Calculated properties

crystal & space group & theory & result \\
\hline
Pr(ClO3)3·2H2O & P212121, orthorhombic & r²SCAN+rVV10 & hole effective mass along [001] 5.2 m_e \\
C2H3KS3 & P21/c, monoclinic & r²SCAN+rVV10 & hole effective mass at 16 degrees from the crystallographic a direction 6.1 m_e; hole mass 16° off the ab-plane normal 21 m_e; m_h* (∥ b) 32 m_e \\